tetragonal Ca2 O6 Sb1 V1 (I4/m)
functional: DFT (LDA)
volume of the conventional unit cell: 230.2 Å³
number of formula units Z: 2

monoclinic Hg2 Mg3 S1 Se5 Zn1 (Cm)
functional: DFT-r2SCAN
cell volume (24 atoms): 626.0 Å³
volume per atom: 26.08 Å³

orthorhombic ordered VZr₀.₅Ti₀.₅N₂ (Cmmm)
functional: DFT-r2SCAN
remark: not the ground state; doubtful
unit cell volume (16 atoms): 156.8 Å³

monoclinic Ge2 S1 Sb2 Se1 Te3 (Cm)
functional: DFT-r2SCAN
unit cell volume (18 atoms): 542.8 Å³
volume per atom: 30.15 Å³

cubic Al1 Ge1 Ir1 (F-43m)
functional: DFT-r2SCAN
cell volume V: 200.9 Å³
number of formula units Z: 4

hexagonal B1 N2 Sb1 (P-6m2)
functional: rev-vdW-DF2
conventional cell volume: 48.60 Å³
number of formula units Z: 1

LaScPtCoZn4 (Amm2)
functional: DFT-HSE06
unit cell volume: 292.3 Å³
number of formula units Z: 2

orthorhombic Ge1 O6 Si2 (C222)
functional: MACE-MPA-0+D3(BJ) (machine-learned potential)
volume of the unit cell: 263.6 Å³
number of formula units Z: 2

tetragonal Ce1 Co2 Ga2 (I4/mmm)
functional: DFT-r2SCAN
remark: doubtful
unit-cell volume (Z = 2): 163.7 Å³

rhombohedral C1 Hf1 N3 Ti3 (R3m)
functional: DFT-PBE
cell volume (hexagonal axes, 24 atoms): 247.8 Å³
volume per atom: 10.33 Å³

hexagonal Fe1 O3 Rh1 (P6₃/mmc)
functional: r2SCANh
cell volume V (10 atoms): 106.4 Å³

orthorhombic B2 C14 Ca1 (Cmmm)
functional: DFT-r2SCAN
unit cell volume (34 atoms): 395.1 Å³